First-principles data

tetragonal GaLa5Se4 (space group I4/m, #87) was studied in r²SCAN+rVV10, where its energy above hull equals 6 meV/atom, its cohesive energy equals 5.47 eV/atom, its states at Fermi level equals 0.40 per eV per atom, its unenhanced Sommerfeld coefficient equals 9.4 mJ/(mol K²) and its density equals 6.23 g/cm³.